Computed values

crystal & space group & method & electron effective mass at 13° from the normal to the ac plane [m0] & electron mass 12° off the a-axis [m0] & electron effective mass in a direction tilted 6 degrees from the perpendicular to the ab plane [m0] \\
\hline
triclinic Li$_3$Mn$_2$(HP$_2$O$_7$)(P$_2$O$_7$) & P1 & r2SCAN+U & 0.59 & 0.63 & 0.75 \\